Computed values

Within r²SCAN, Ca2 Cu4 Ge3 Pd1 (space group No. 115) is found to have an interband ε2 (0.5 eV) of 85, an interband ε2 (0.75 eV) of 44, an interband ε2 (1 eV) of 30, an interband ε2 (1.25 eV) of 21, an interband ε2 (1.5 eV) of 18 and an interband ε2 (2 eV) of 12. Within r²SCAN, Ba2 In15 Sn2 (space group No. 166) is found to have an interband ε2 (3 eV) of 7.9 and an interband ε2 (5 eV) of 1.7. Within r2SCAN+rVV10, SrZr2Se4 (space group Cmcm) is found to have an interband ε2 (0.5 eV) of 26, an interband ε2 (0.75 eV) of 10, an interband ε2 (1 eV) of 5.0, an interband ε2 (1.25 eV) of 4.7, an interband ε2 (1.5 eV) of 4.5 and an interband ε2 (2 eV) of 6.4. Within r²SCAN, Ir6 Nb1 Ti5 (space group No. 71) is found to have an interband ε2 (3 eV) of 25 and an interband ε2 (5 eV) of 15. Within r²SCAN, Ca3 In1 Zn1 (space group No. 63) is found to have an interband ε2 (3 eV) of 5.7 and an interband ε2 (5 eV) of 3.9. Within r²SCAN, Ag1 Au14 Bi1 (space group No. 123) is found to have an interband ε2 (3 eV) of 9.8 and an interband ε2 (5 eV) of 4.8. Ca1 Cd2 (space group No. 74) was studied in r²SCAN, where its interband ε2 (3 eV) equals 5.2 and its interband ε2 (5 eV) equals 4.3. Chevrel-phase SmMo6S8 was studied in r²SCAN, where its interband ε2 (3 eV) equals 14 and its interband ε2 (5 eV) equals 12. Rh4 Sn1 Zn3 (space group No. 166) was studied in r²SCAN, where its interband ε2 (3 eV) equals 10 and its interband ε2 (5 eV) equals 4.5. Au4 Sr1 Zn6 (space group No. 187) was studied in r²SCAN, where its interband ε2 (3 eV) equals 4.8 and its interband ε2 (5 eV) equals 5.1. Within r²SCAN, Ag12 Al1 Sn3 (space group No. 123) is found to have an interband ε2 (3 eV) of 8.8 and an interband ε2 (5 eV) of 4.4. Within r²SCAN, Ir4PdB4 (space group P-1) is found to have an interband ε2 (0.5 eV) of 46, an interband ε2 (0.75 eV) of 38, an interband ε2 (1 eV) of 24, an interband ε2 (1.25 eV) of 21, an interband ε2 (1.5 eV) of 18 and an interband ε2 (2 eV) of 17. Within r²SCAN, La5 Pt2 Rh2 (space group No. 64) is found to have an interband ε2 (3 eV) of 14 and an interband ε2 (5 eV) of 7.6. Within r²SCAN, NiRhSn (space group P4/nmm) is found to have an interband ε2 (3 eV) of 11 and an interband ε2 (5 eV) of 8.9. La3Ge3Br2 (space group C2/m) was studied in r2SCAN+rVV10, where its interband ε2 (3 eV) equals 11 and its interband ε2 (5 eV) equals 6.8. Within r²SCAN, Sc6NiP2 (space group P-62m) is found to have an interband ε2 (3 eV) of 10 and an interband ε2 (5 eV) of 8.5.